DFT results

BaCa$_{2}$LaPt (space group P4/mmm) was studied in r2SCAN, where its width of hyperbolic range equals 0.00 eV and its mean interband ε2 from 800 to 2500 nm equals 26.
Within r2SCAN, Ti$_{6}$IrN$_{4}$ (space group Cmcm) is found to have a width of hyperbolic range of 0.00 eV and a mean interband ε2 from 800 to 2500 nm of 38.